r²SCAN+rVV10 predicts that Tl2TiBr2Cl4 (C2/m) has a computed Eg of 1.9 eV. HSE12s predicts that Zn2BeSTe2 (P63mc) (biaxially strained by +1.5% in the (11-20) plane) has a computed Eg of 1.4 eV.